First-principles data

Rb2MoO2S2 (C2/c) by r2SCAN+rVV10 → shear modulus 8.8 GPa, Young's modulus 23.0 GPa, Poisson ratio 0.31, density 3.51 g/cm³, hydrostatic bulk modulus 18.3 GPa, universal anisotropy index 1.7
Y2OsPt3Si4 (#115), under biaxial strain of +1.2% in the (001) plane by vdW-DF → calculated band gap 0.00 eV
TiZn2Si (#123), under biaxial strain of +2% in the (001) plane by r²SCAN → lowest optical phonon at the zone centre (negative if imaginary) 151.6 cm⁻¹
Rb2K(CO3)2 (#12) by r²SCAN → states at the Fermi level per eV per atom of its element (C 2p) 0.00, states at the Fermi level per eV per atom of its element (O 2p) 1.43